DFT results

We ran DFT (r2SCAN) on the GdSi$_2$/Si(001) metal-semiconductor junction, with As segregation and found that its interfacial energy γ is 0.54 J m-2.

When Ru2B3 on SiGe(110) is calculated with DFT (r2SCAN), the interfacial energy γ is 1.24 J m-2.

We ran DFT (r2SCAN) on the RhSi/Si(111) metal-semiconductor junction, with Te segregation and found that its interfacial energy γ is 1.11 J m-2.

When an ErH2/AlAs(110) stack is calculated with DFT (r2SCAN), the interfacial energy γ is 0.32 J m-2.

When the VCoSi/O-terminated diamond(111) metal-semiconductor junction is calculated with DFT (r2SCAN), the interfacial energy γ is -3.53 J m-2.

We ran DFT (r2SCAN) on the NbB$_2$/O-terminated diamond(111) metal-semiconductor junction and found that its interfacial energy γ is -5.03 J m-2.

When the Ca/InAlP$_2$(110) metal-semiconductor junction is calculated with DFT (r2SCAN), the interfacial energy γ is -2.27 J m-2.

We ran DFT (r2SCAN) on the ZrGe/Ge(001) metal-semiconductor junction and found that its interfacial energy γ is 1.41 J m-2.

We ran DFT (r2SCAN) on the Ba/ZnS(110) metal-semiconductor junction and found that its interfacial energy γ is -4.95 J m-2.

We ran DFT (r2SCAN) on the PtBi/SiGe(110) metal-semiconductor junction and found that its interfacial energy γ is 0.24 J m-2.

When the RhSi/ZnO(0001) metal-semiconductor junction is calculated with DFT (r2SCAN), the interfacial energy γ is 1.04 J m-2.

When the RhSb/β-Ga$_2$O$_3$(100) metal-semiconductor junction is calculated with DFT (r2SCAN), the interfacial energy γ is 1.41 J m-2.

When TaSi2 on diamond(111) is calculated with DFT (r2SCAN), the interfacial energy γ is 3.02 J m-2.

When the Sc$_3$Si$_5$/Si(001) metal-semiconductor junction, with Ga segregation is calculated with DFT (r2SCAN), the interfacial energy γ is 0.83 J m-2.

We ran DFT (r2SCAN) on the Mo$_3$Si/Ga$_2$AsSb(001) metal-semiconductor junction and found that its interfacial energy γ is 1.34 J m-2.

We ran DFT (r2SCAN) on the HfB$_2$/4H-SiC(0001) metal-semiconductor junction and found that its interfacial energy γ is 1.59 J m-2.

When the TaMoN/AlSb(001) metal-semiconductor junction is calculated with DFT (r2SCAN), the interfacial energy γ is 0.31 J m-2.

When the Zr$_2$Si/ZnO(0001) metal-semiconductor junction is calculated with DFT (r2SCAN), the interfacial energy γ is -6.27 J m-2.

We ran DFT (r2SCAN) on the RuB$_2$/diamond(110) metal-semiconductor junction and found that its interfacial energy γ is 4.19 J m-2.

When the Al/F-terminated diamond(110) metal-semiconductor junction is calculated with DFT (r2SCAN), the interfacial energy γ is -3.66 J m-2.

When the Ru$_2$Si/Si(111) metal-semiconductor junction, with Sn segregation is calculated with DFT (r2SCAN), the interfacial energy γ is 0.30 J m-2.

We ran DFT (r2SCAN) on the IrSi/AlGaN$_2$(000-1) metal-semiconductor junction and found that its interfacial energy γ is 1.73 J m-2.

When the Cr$_3$Si/ZnTe(110) metal-semiconductor junction is calculated with DFT (r2SCAN), the interfacial energy γ is 2.27 J m-2.

We ran DFT (r2SCAN) on the HfGa$_2$/4H-SiC(0001) metal-semiconductor junction and found that its interfacial energy γ is 1.92 J m-2.

We ran DFT (r2SCAN) on the VH$_2$/3C-SiC(110) metal-semiconductor junction and found that its interfacial energy γ is 1.83 J m-2.

We ran DFT (r2SCAN) on the Pt/Si(110) metal-semiconductor junction and found that its interfacial energy γ is -4.36 J m-2.

When the Ni$_3$Ge/c-BN(110) metal-semiconductor junction is calculated with DFT (r2SCAN), the interfacial energy γ is 3.72 J m-2.

When the HfMo$_2$/AlN(10-10) metal-semiconductor junction is calculated with DFT (r2SCAN), the interfacial energy γ is 2.36 J m-2.

We ran DFT (r2SCAN) on the NiAs/Cd$_2$SeTe(110) metal-semiconductor junction and found that its interfacial energy γ is 0.91 J m-2.

We ran DFT (r2SCAN) on the Er$_3$Si$_5$/GaP(110) metal-semiconductor junction and found that its interfacial energy γ is -0.17 J m-2.

When Pd3B on AlGaAs2(110) is calculated with DFT (r2SCAN), the interfacial energy γ is 0.39 J m-2.

When the Co$_2$Si/CdSe(000-1) metal-semiconductor junction is calculated with DFT (r2SCAN), the interfacial energy γ is 1.35 J m-2.